Simulation summary

With r2SCAN+rVV10, we obtain for rhombohedral Mg₄SnO₅ [No. 166] a total magnetic moment of 0.00 μB/formula unit. Calculations on trigonal AuCrTe₂ [No. 164] with GGA-PBE (remark: another spin order may be lower) yield a total magnetic moment of 3.19 μB/formula unit. With r2SCAN+rVV10, we obtain for orthorhombic AlAs (aluminium arsenide) [No. 61] a total magnetic moment of 0.00 μB/formula unit. Calculations on orthorhombic HfOsSi [No. 46] with r²SCAN yield a total magnetic moment of 0.00 μB/formula unit. With r²SCAN, we obtain for trigonal Mg₃BiSb [No. 156] a total magnetic moment of 0.00 μB/formula unit. Calculations on trigonal CeTh₂O₆ [No. 164] with r2SCAN+rVV10 yield a total magnetic moment of 0.00 μB/formula unit. With r2SCAN+rVV10, we obtain for hexagonal CsCdPO₄ (cesium cadmium orthophosphate) [No. 173] a total magnetic moment of 0.00 μB/formula unit. With GGA-PBEsol, we obtain for Li3CuSbO5 [P-1] a total magnetic moment of 0.00 μB/formula unit. With r2SCAN+U, we obtain for WF3 [Fd-3m] a total magnetic moment of 0.00 μB/formula unit. Calculations on hexagonal NaYSn [No. 194] with r²SCAN yield a total magnetic moment of 0.00 μB/formula unit. With r2SCAN+rVV10, we obtain for orthorhombic SrSe₃ [No. 41] a total magnetic moment of 0.00 μB/formula unit. Calculations on orthorhombic Ba₄As₂O [No. 64] with r2SCANh yield a total magnetic moment of 0.00 μB/formula unit.